Calculated properties

* RbKAgF6 (#8): DFT-r2SCAN unit cell volume 283.3 Å³, number of atoms in the cell 18, volume per atom 15.74 Å³
* AgCuIn4 (I422): DFT-r2SCAN unit cell volume (Z = 2) 251.3 Å³, volume per atom 20.94 Å³
* YRhAl4 (Cmcm): DFT-r2SCAN unit cell volume (Z = 4) 432.2 Å³, volume per atom 18.01 Å³
* Hf4W (#87): DFT-PBEsol unit cell volume 202.0 Å³, number of formula units Z 2, volume per atom 20.20 Å³
* fcc Cu: DFT (LDA) unit cell volume (4 atoms) 43.46 Å³
* Co5Al6 (#71): BEEF-vdW unit cell volume (Z = 2) 275.5 Å³
* In3Ga2As4P (Cm): HSEsol unit cell volume (20 atoms) 497.1 Å³, volume per atom 24.85 Å³
* GaAl3PAs3 (#6): DFT (LDA) unit cell volume 174.1 Å³, number of formula units Z 1
* AgBiRuO4 (#129): r2SCAN+rVV10 unit cell volume 176.4 Å³, number of formula units Z 2, volume per atom 12.60 Å³
* TiRuGe (#189): DFT-r2SCAN unit cell volume 134.4 Å³, number of formula units Z 3
* Cd5PbS6 (C2/m): PET-OMat-S (machine-learned potential) unit cell volume (Z = 2) 525.4 Å³, volume per atom 21.89 Å³
* Ag2HgGeTeS3 (#1): r2SCANh unit cell volume (8 atoms) 200.5 Å³
* MgCdZn8O10 (Cmmm): PET-OMAD-S (machine-learned potential) unit cell volume 403.7 Å³, number of atoms in the cell 40
* MgZn3S3Se (Amm2): DFT-r2SCAN unit cell volume 337.9 Å³, number of formula units Z 2
* Y2Ir5AlB2 (#127): DFT-r2SCAN unit cell volume (20 atoms) 285.4 Å³
* InBr (Fm-3m): DFT-r2SCAN unit cell volume 291.0 Å³, number of atoms in the cell 8